We ran r²SCAN+rVV10 on non-crystalline BCN:H (44 at.% B, 7 at.% C, 41 at.% N and 8 at.% H, ρ = 2.928 g/cm³) (remark: a learned potential made the glass; the glass is under strong stress) and found that its mean Z*_B is 1.97 e, its mean Z*_C is -0.33 e, its mean Z*_H is 0.09 e and its mean Z*_N is -2.10 e.